DFT results

| Crystal | Space group | Functional | Result |
|---|---|---|---|
| Fe$_{13}$Ge$_3$ | Pm$\bar{3}$m, no. 221 | CHGNet 0.3.0 (machine-learned potential) | conventional cell volume 187.7 Å³; number of atoms in the cell 16; volume per atom 11.73 Å³ |
| Pd2NiPtGe2 | P-4m2 | MACE-MPA-0 (machine-learned potential) | unit cell volume 90.19 Å³; number of atoms in the cell 6 |
| Mg4ZnO5 | R-3m | DFT (r2SCAN) | unit cell volume (hexagonal axes, 30 atoms) 280.2 Å³; volume per atom 9.341 Å³ |
| pirquitasite (Ag$_2$ZnSnS$_4$) | I$\bar{4}$, no. 82 | AM05 | volume of the unit cell 360.1 Å³; number of atoms in the cell 16 |
| wurtzite CdTe | P6$_3$mc, no. 186 | DFT (r2SCAN) | unit cell volume (Z = 2) 141.1 Å³; volume per atom 35.28 Å³ |
| ErCuO$_2$ | R$\bar{3}$m, no. 166 | hybrid DFT (HSE06) | cell volume (hexagonal axes) 178.9 Å³; number of formula units Z 3 |
| Mn3Ge | P63/mmc | MACE-MPA-0 (machine-learned potential) | volume of the unit cell 94.94 Å³; number of formula units Z 2 |
| CuNb2Sb3 | P-4m2 | MACE-MPA-0 (machine-learned potential) | volume of the unit cell (6 atoms) 119.9 Å³ |
| BiAsO$_4$ | I4$_1$/amd, no. 141 | DFT (PBEsol) | volume of the unit cell 343.5 Å³; number of formula units Z 4 |
| La2Sn2O5Se2 | I4/mmm | DFT (PBEsol) | volume of the conventional unit cell (Z = 2) 401.8 Å³; volume per atom 18.27 Å³ |
| InAlS$_3$ | R3c, no. 161 | WC | unit cell volume (hexagonal axes, Z = 6) 578.5 Å³ |
| Mg$_7$P$_3$ | P6$_3$mc, no. 186 | DFT (r2SCAN) | unit cell volume 392.7 Å³; number of formula units Z 2 |